Calculated properties

We ran LDA on Cd1 Mg1 O4 Zn2 (Pmm2) and found that its volume of the conventional unit cell is 99.25 Å³ and its number of formula units Z is 1.
We ran MACE-MPA-0 (machine-learned potential) on Na2 Nb1 O6 Sb1 (R-3) and found that its volume of the conventional unit cell (hexagonal axes) is 363.7 Å³ and its number of atoms in the cell is 30.
We ran PBEsol on Au1 Pt1 Sn8 (C222) and found that its volume of the conventional unit cell is 483.5 Å³ and its number of formula units Z is 2.
We ran BEEF-vdW on YScNb2Ge2 (P4mm) and found that its volume of the conventional unit cell is 121.7 Å³ and its number of formula units Z is 1.
When Cu3Au-type MnPt3 is calculated with HSE06, the volume of the conventional unit cell (4 atoms) is 60.17 Å³.
We ran r2SCAN on As2 Cd1 Rb1 Ti1 (Pmmn) and found that its volume of the conventional unit cell (20 atoms) is 550.8 Å³ and its volume per atom is 27.54 Å³.
When Au1 Bi1 Ca2 (Fm-3m) is calculated with PET-OMat-S (machine-learned potential), the volume of the conventional unit cell (Z = 4) is 445.5 Å³.
When F12 Na6 V1 (P-1) is calculated with r2SCAN, the volume of the conventional unit cell (Z = 1) is 254.6 Å³ and the volume per atom is 13.40 Å³.
We ran PBEsol on LiScSTe (Cc) and found that its volume of the conventional unit cell (16 atoms) is 431.3 Å³.
We ran PET-OMat-S (machine-learned potential) on Zr4Ta4SiGe3 (I4mm) and found that its volume of the conventional unit cell is 448.6 Å³, its number of formula units Z is 2 and its volume per atom is 18.69 Å³.
We ran r2SCAN on Ca1 Co4 Ge4 Sn2 (I-42m) and found that its volume of the conventional unit cell (22 atoms) is 358.2 Å³.
When Br2 La1 N2 V1 (Pmm2) is calculated with PBE+D3(BJ), the volume of the conventional unit cell is 125.6 Å³ and the number of formula units Z is 1.
When TiZrCoSi2 (C2/m) is calculated with r2SCAN, the volume of the conventional unit cell is 295.7 Å³ and the number of atoms in the cell is 20.
When Nb1 Ru6 Zr5 (Immm) is calculated with r2SCAN, the volume of the conventional unit cell is 408.5 Å³ and the number of atoms in the cell is 24.
When C4 Hf1 Nb1 Ta2 (P2/m) is calculated with PBEsol, the volume of the conventional unit cell is 89.95 Å³, the number of formula units Z is 1 and the volume per atom is 11.24 Å³.
We ran r2SCAN on Pb3 S2 Se1 (I4/mmm) and found that its volume of the conventional unit cell is 331.4 Å³ and its number of atoms in the cell is 12.
We ran WC on S1 Se1 Zn2 (P-4m2) and found that its volume of the conventional unit cell is 85.38 Å³, its number of formula units Z is 1 and its volume per atom is 21.35 Å³.
When Ag1 Cu1 In5 (I4mm) is calculated with MACE-MPA-0 (machine-learned potential), the volume of the conventional unit cell (14 atoms) is 320.4 Å³.
When Ag1 Pb1 Y1 (P-62m) is calculated with r2SCAN, the volume of the conventional unit cell is 221.6 Å³ and the number of formula units Z is 3.
We ran HSE06 on Bi1 Cs1 Na2 (P-3m1) and found that its volume of the conventional unit cell is 320.0 Å³, its number of atoms in the cell is 8 and its volume per atom is 40.00 Å³.
We ran r2SCAN on Ge1 Li2 Pb1 S3 Se1 (Cm) and found that its volume of the conventional unit cell (16 atoms) is 348.8 Å³.
We ran r2SCAN on F2 O1 Pd2 (C2/c) and found that its volume of the conventional unit cell (Z = 4) is 268.6 Å³.
When C1 Mo1 N1 Ti1 (P3m1) is calculated with rev-vdW-DF2, the volume of the conventional unit cell (Z = 1) is 41.17 Å³.
We ran r²SCAN+D4 on PBr4Cl3 (P21/m) and found that its volume of the conventional unit cell (Z = 2) is 512.3 Å³ and its volume per atom is 32.02 Å³.